Simulation summary

## Ni2AuSn2Sb2(0001) surface (space group R-3m), 8.8 Å slab
LDA results
theoretical band gap: 0.00 eV

## Ti2TaMoS8 (space group Imm2), V_S^× (site 1 of 4), 24-site supercell
r2SCAN+D3(BJ)-ATM results
density of states within about 0.4 eV of the Fermi level: 0.445 states/eV per atom

## AgGaSiSe4 (space group I-4)
r2SCAN+SOC results
hole mass (harmonic mean over directions): 0.889 m_e

## TlSmW2O8 (space group C2/c)
r2SCAN shifted to the HSE06 gap results
refractive index at 589 nm (at 65° from a): 2.25
refractive index at 589 nm (at 24° from c): 2.27
refractive index at 589 nm (along b): 2.32